Al$_4$C$_5$Zr$_2$ (R-3m) was studied in Meep, on r²SCAN+D4, where its wire-grid extinction ratio at 248 nm equals 44.5 dB and its wire-grid transmittance at 248 nm equals 41 %.
Within r2SCAN meta-GGA, AgCu$_2$NbSe$_4$(001) surface (P-42m) (remark: may be polar) is found to have a surface energy of 0.55 J/m².